Simulation summary

Compound & Space group & Method & Remark & Result \\
\hline
Na2LiBe2F7 & P-421m & r2SCAN meta-GGA & - & conventional cell volume 271.9 Å³; number of atoms in the cell 24; volume per atom 11.33 Å³ \\
rhombohedral Ir4As4Se3S & R3 & r2SCAN meta-GGA & - & cell volume V (hexagonal axes) 627.0 Å³; number of formula units Z 3 \\
hcp Mg & - & DFT (PBEsol) & - & unit cell volume (2 atoms) 44.99 Å³; volume per atom 22.50 Å³ \\
tetragonal Ti5CuNi2 & I4/mmm & r²SCAN+rVV10 & - & cell volume V 226.2 Å³; number of atoms in the cell 16 \\
orthorhombic Na2Pd3Se4 & Fmmm & r2SCAN meta-GGA & - & volume of the unit cell (36 atoms) 827.3 Å³ \\
orthorhombic Si13C & Imm2 & DFT (PBEsol) & - & unit cell volume (28 atoms) 515.0 Å³ \\
monoclinic K5As4 & C2/m & r²SCAN+rVV10 & - & cell volume V (Z = 2) 565.7 Å³; volume per atom 31.43 Å³ \\
SrPtSb-type BaPtAs & - & r2SCAN meta-GGA & - & volume of the conventional unit cell (Z = 1) 78.18 Å³; volume per atom 26.06 Å³ \\
orthorhombic BeZn3SeTe2S & Pmm2 & vdW-DF3-opt2 & - & volume of the conventional unit cell (Z = 1) 185.7 Å³ \\
orthorhombic SbVO4 & Cmmm & DFT (PBEsol) & - & unit-cell volume 132.5 Å³; number of atoms in the cell 12 \\
MgNiGa2 & Cmcm & r2SCAN meta-GGA & - & unit-cell volume (16 atoms) 243.8 Å³; volume per atom 15.24 Å³ \\
trigonal ZnB3N3Te & P-3 & r2SCAN meta-GGA & - & unit cell volume 239.4 Å³; number of formula units Z 2; volume per atom 14.96 Å³ \\
trigonal Zn2O(CN2) & P3m1 & r²SCAN+rVV10 & - & volume of the unit cell 71.04 Å³; number of atoms in the cell 6 \\
orthorhombic NiCu3 & Cmmm & DFT (PBEsol) & - & cell volume (8 atoms) 88.12 Å³; volume per atom 11.02 Å³ \\
orthorhombic V2Al2B & Amm2 & PET-MAD-S 1.6 (machine-learned potential) & - & unit-cell volume 267.4 Å³; number of formula units Z 4; volume per atom 13.37 Å³ \\
CdO & F-43m & DFT (PBEsol) & - & unit cell volume (8 atoms) 130.6 Å³ \\
KNaNb2O6 & Cm & MACE-MPA-0 (machine-learned potential) & doubtful & unit cell volume (20 atoms) 270.1 Å³; volume per atom 13.51 Å³ \\
cubic Mo3Pd & Pm-3n & SevenNet-0 (machine-learned potential) & - & unit cell volume 125.6 Å³; number of atoms in the cell 8 \\
cubic Mn3Ge & Fm-3m & r2SCAN meta-GGA & - & unit cell volume (Z = 4) 223.9 Å³; volume per atom 13.99 Å³ \\
trigonal Ag3O & P-31m & r2SCAN meta-GGA & - & cell volume (Z = 2) 122.1 Å³ \\
monoclinic Ta2VWC3 & Cm & DFT (PBEsol) & - & unit cell volume 160.0 Å³; number of atoms in the cell 14 \\
IrSi2 & C2/m & r2SCAN meta-GGA & - & cell volume V (12 atoms) 177.7 Å³ \\
Ni2In-type MnNiSi & - & SOGGA11 & - & conventional cell volume 73.58 Å³; number of atoms in the cell 6 \\
TiSiO4 & Pmc21 & rSCAN & - & cell volume (Z = 2) 216.7 Å³; volume per atom 18.06 Å³ \\